SiC(110) (F-43m) on γ-Sr2GeSe4(100); r2SCAN+rVV10 with HSE06 band edges; valence band offset (film relative to the substrate): 0.169 eV; conduction band offset (film relative to the substrate): -0.240 eV
NpBi3 (space group Pm-3m); DFT-r2SCAN; average volume per atom: 30.1 A^3/atom
Rb3Ce2YTe6 (space group C2/m); r2SCAN+rVV10; electron band mass: 19.00 mₑ
La2ZnIn3 (space group Cm); DFT-r2SCAN; electronic DOS at the Fermi energy: 0.34 per eV per atom
rhombohedral BaGeF6(01-12) on tetragonal AgInSe2(110); r2SCAN+rVV10 with HSE06 band edges; valence band offset (film relative to the substrate): -5.03 eV; conduction band offset (film relative to the substrate): 2.64 eV
Na2HOCl (space group P2_1/m); DFT-PBEsol (remark: doubtful); directionally averaged hole effective mass (harmonic mean): 2.047 mₑ
NaMgSb (space group P4/nmm), electrons; HSE06+SOC; thermopower S with 1e+18 carriers/cm³ at 900 K: -648 uV/K; thermopower S with 1e+19 carriers/cm³ at 900 K: -451 uV/K; thermopower S with 1e+20 carriers/cm³ at 900 K: -258 uV/K; thermopower S with 1e+21 carriers/cm³ at 900 K: -102 uV/K
Cs3VSe4 (space group Pnma); DFT-r2SCAN; average volume per atom: 38.6 A^3/atom
orthorhombic BiSbSe3, Sb on the Bi site (Sb_Bi), in the growth that favours it most; r2SCAN+rVV10 with HSE06 band edges (remark: further charges may be stable); defect formation energy ΔH_D,q (q = +2, E_F = E_V): -0.49 eV; defect formation energy ΔH_D,q (q = 0, E_F = E_V): -0.02 eV; defect formation energy ΔH_D,q (q = -2, E_F = E_V): 2.79 eV
KNaCdS2 (space group I-4m2); DD-r2SCANH+SOC; theoretical band gap E_g: 3.33 eV
ordered Cs0.5K2.5P (space group P3m1); DFT-PBEsol; average volume per atom: 35.5 A^3/atom
SrCa2Pd3Pt6 (space group R-3m); DFT-r2SCAN; partial DOS of Sr 4d states at E_F per eV and Sr atom: 0.15; partial DOS of Ca 3d states at E_F per eV and Ca atom: 0.082; partial DOS of Pd 4d states at E_F per eV and Pd atom: 0.60; partial DOS of Pt 5d states at E_F per eV and Pt atom: 0.65